Simulation summary

Formula; Space group; Method; Heat of formation per weight by the RPA [kJ/g]
Ti2NiB3; R-3m; derived from the RPA on formation and cohesion (on r2SCAN's orbitals); 2.301